Calculated properties

[DD-r²SCANH] RbNaCdTe2 in I-4m2: calculated minimum direct band gap = 2.281 eV
[rVV10] Pb2TeBr2 in R-3m, on the lattice of Pb2SeBr2: calculated minimum direct band gap = 1.552 eV
[DSH] InAl2B2N5 in Imm2, uniaxially strained by +3% along [001]: calculated minimum direct band gap = 3.992 eV
[PBEsol] In7Te10 in R32: calculated minimum direct band gap = 0.852 eV